crystal, symmetry, theory, remark, "energy of mixing ΔE_mix (reference states: CsO4Br and CsO4I, both in space group I41/amd) [meV atom⁻¹]"
ordered CsO4I0.5Br0.5, "I-4m2, tetragonal", revTPSS, doubtful: it includes the strain energy of another functional's geometry, 1.013